DFT results

Task: estimate the r2SCAN result for KTl(HF2)2 [I422, No. 97].
Answer: conduction-band effective mass 0.98 m₀

Q: What does TM give for Be3ZnS2Se2 [R3m]?
A: The conduction-band effective mass is 0.38 m₀.

Q: What does BLYP give for MgCu2SiSe4 [Pmn21, No. 31] (ε_biax = +4.5% in the (010) plane)?
A: The conduction-band effective mass is 0.12 m₀.

Task: estimate the r2SCAN+rVV10 result for RaThP2 [R-3m, No. 166].
Answer: conduction-band effective mass 0.30 m₀

Q: What does r2SCAN+rVV10 give for BiSbTe3 [P2/m]?
A: The conduction-band effective mass is 0.18 m₀.

Task: estimate the r2SCAN+U result for Tl3VF6 [R-3m].
Answer: conduction-band effective mass 20.00 m₀

Q: What does r2SCAN+rVV10 give for C10H16O2 [Cc, No. 9]?
A: The conduction-band effective mass is 11.00 m₀.

Task: estimate the r2SCAN+rVV10 result for Tl2AgCaBr5 [Cmc21, No. 36].
Answer: conduction-band effective mass 0.65 m₀